First-principles data

At the vdW-DF-cx level, EuLiPSe$_4$ (Ama2) shows a spin contribution to the Eu magnetic moment of 6.72 μB.
At the r²SCAN+rVV10 shifted to the HSE06 gap level, Cs$_3$O$_3$SV (P2$_1$/m) shows a direct absorption onset at α = 1 μm⁻¹ of 4.42 eV, a computed absorption onset energy minus bandgap of 0.07 eV, a direct absorption onset at α = 10 μm⁻¹ of 4.49 eV, a direct contribution to the absorption coefficient at 589 nm of 0.00 per μm and a η$_{max}$ of an ideal 0.5 μm thick solar cell (direct transitions only) of 0.0 %.
At the r2SCAN level, CS$_2$ScY$_2$ (P6$_3$/mmc) shows a current spin polarization (I$_{maj}$ − I$_{min}$)/(I$_{maj}$ + I$_{min}$) of -30 %, a smallest unscreened plasma frequency for any polarisation direction of 2.12 eV, a maximum plasma frequency over all directions of 2.53 eV, a ρ × λ of 37.7 10⁻¹⁶ Ω m², a ρ$_{0λ}$ along the optimal transport axis of 32.5 10⁻¹⁶ Ω m² and a ρ × λ (worst-case axis) of 55.6 10⁻¹⁶ Ω m².
According to r2SCAN, As$_4$CdIn$_4$Se (R3m) has a formation energy per atom of -0.46 eV/atom.
According to r2SCAN, Sr3PtN2S2 (P21/c) has a net magnetization of 0.01 μ_B/atom.
At the r2SCAN level, Al$_9$Ir$_3$Sr$_2$ (Cmcm) shows a Sr 4d partial density of states at the Fermi level per eV per Sr atom of 0.36, an Ir 5d partial density of states at the Fermi level per eV per Ir atom of 0.25 and an Al 3p partial density of states at the Fermi level per eV per Al atom of 0.22.
According to r2SCAN, La$_3$S$_7$Sc$_2$ (Cm) (remark: metallic, and in good metals electrons carry most of the heat) has a K/μ of 2.12, a longitudinal wave speed c$_L$ of 5.41 km/s, a transverse acoustic velocity of 2.91 km/s, a Debye sound velocity v$_D$ of 3.25 km/s, a Debye temperature (Θ$_D$) of 338 K and a minimal lattice thermal conductivity (k$_{min}$) of 0.76 W/mK.
At the r²SCAN+rVV10 level, cubic VH$_2$(111)/trigonal SrGeTeO$_6$(0001) shows a minimum atom–atom distance between film and substrate of 2.82 Å and a dipole potential step across the interface of 0.336 eV.